First-principles data

r2SCAN predicts that hexagonal strontium tantalum oxide SrTa4O11 (space group P6322) (at 300 K) has a frequency below which heat is carried (50%) of 61 cm-1 and a frequency below which heat is carried (90%) of 254 cm-1.
r2SCAN predicts that LaCrOSe2 (space group C2/m) has a bulk modulus of 95 GPa.
r2SCAN+rVV10 gives PdCrTe4 (space group P2/m) a theoretical band gap of 0.00 eV.
BLYP predicts that Co2Cu7 (space group P-31m) (remark: doubtful: it includes the strain energy of another functional's geometry) has a formation energy of 0.13 eV/atom.